cubic Cs$_4$SiTe$_4$ (211) surface in P$\bar{4}$3n
functional: r2SCAN+rVV10
specific surface energy: 0.3 J/m²

cubic Mn$_3$Cr$_4$CmO$_{12}$ in Im$\bar{3}$
functional: r2SCAN+U
vibrational free energy at 50 K: 72 meV per atom
vibrational free energy at 100 K: 70 meV per atom
vibrational free energy at 200 K: 63 meV per atom
vibrational free energy at 298 K: 49 meV per atom
vibrational free energy at 600 K: -29 meV per atom
vibrational free energy at 1000 K: -188 meV per atom

rhombohedral Co$_8$TiZr$_3$ in R3m
functional: r2SCAN
modulus of rigidity (G): 77.6 GPa
elastic modulus (E): 202 GPa
negative ratio of transverse to axial strain: 0.30
density ρ: 8.06 g cm⁻³
bulk modulus: 168 GPa
universal anisotropy factor A$_U$: 0.20

hexagonal In$_3$Mg$_{10}$Zn$_3$ in P$\bar{6}$2m
functional: r2SCAN
ħω_p: 4.69 eV
square root of the mean-square Fermi velocity: 7.18 ×10⁵ m/s
resistivity–mean free path product (ρλ): 17.2 ×10⁻¹⁶ Ω m²
minimum plasma energy ħω_p: 4.64 eV
maximum plasma frequency: 4.72 eV
ρλ product along the best axis: 16.7 ×10⁻¹⁶ Ω m²

tetragonal Ag$_2$BaMgSr$_2$ in I4mm
functional: r2SCAN
enthalpy of formation: -0.2 eV atom⁻¹

tetragonal Mg$_5$TiZr$_4$ in P4/mmm
functional: HSE12
calculated band gap: 0.0 eV

Lu2Pd2PBiO2 in P4mm
functional: PBEsol
cell volume per atom: 18 Å³/atom

monoclinic Co$_4$Ge$_5$ in P2$_1$/m
functional: r2SCAN
cobalt 3d density of states at the Fermi energy per eV per cobalt atom: 0.35
germanium 4s density of states at the Fermi energy per eV per germanium atom: 0.018
germanium 4p density of states at the Fermi energy per eV per germanium atom: 0.082